Computed values

When NbRu(101) (P4/mmm) on BeSiN2(010) (Pna2_1) is calculated with r²SCAN+rVV10 (remark: this method failed a lab check: work of separation), the separation work is 2.85 J/m².
When Sc4GaC2Bi (No. 187) is calculated with r2SCAN meta-GGA, the ρ_calc is 5.559 g/cm3, the average nearest-neighbor distance is 2.491 Å, the lattice parameter along the a axis is 3.384 Å, the unit-cell edge length c is 14.53 Å and the mean distance between the bismuth site and the 12 closest atoms is 3.304 Å.
When B4P3N (Imm2) (+3% biaxial strain in the (010) plane) is calculated with r²SCAN+rVV10, the frequency of the lowest Γ-point optical mode (negative values denote imaginary frequencies) is 99.74 cm-1.
We ran r²SCAN+U on HoMn2O5 (Pbam) and found that its Pugh's ratio B/G is 1.94, its vl is 6.68 km/s, its transverse wave speed cT is 3.69 km/s, its Debye velocity is 4.12 km/s, its Debye temperature is 554 K and its minimum lattice thermal conductivity κ_min is 1.6 W/(m K).